r2SCAN meta-GGA run on tetragonal Sr3Ag2Fe2O5S2 in I4/mmm, tetragonal finished: hole mass (in the ab plane) = 0.94 m_e
r2SCAN with HSE06 band edges run on Dy2O3 in P-3m1, Fe on Dy's site finished: emission width at 300 K (electron capture at charge 0) = 0.71 eV
r2SCAN+rVV10 with HSE06 band edges run on alpha-GeTe in R3m, Li on Ge's site, in the growth that favours it most finished: formation energy with Fermi level in mid gap = -0.27 eV
r2SCAN meta-GGA run on MgMnScS4 in C2/c finished: volume = 20.6 Å³ per atom
r2SCAN+U run on Na2TiCl4 in Pbam, (010) surface, ending in Cl over Na finished: surface energy = 0.29 J/m²
r2SCAN with the coupling to phonons run on hexagonal TiVMoB6 in P6mm, hexagonal finished: Sommerfeld coefficient γ in r2SCAN = 11.43 mJ/(mol K²)
r2SCAN meta-GGA run on tetragonal ThFe4Al8 in I4/mmm, tetragonal finished: mean interband ε2 from 800 to 2500 nm = 40
r2SCAN+rVV10 run on CaP3NOF18 in P1 finished: bulk modulus = 16 GPa
r2SCAN+rVV10 run on ScSb0.5As0.5 in Fm-3m, cubic, random solid solution finished: mixing energy = 33.5 meV/atom, interaction parameter = 0.268 eV per shared site, density = 5.24 g/cm³, volume above Vegard's law = 0.2 %
r2SCAN meta-GGA run on half-Heusler TiIrSb in F-43m, cubic finished: static permittivity = 24.3
r2SCAN meta-GGA run on Ho4Ga2AlSi2 in Amm2 (remark: 4f moments left out; the magnetic order is undecided) finished: net moment = 0.04 μB per atom
r2SCAN meta-GGA run on tetragonal WMo4Si3 in I4/mcm, tetragonal finished: net moment = 0.00 μB per atom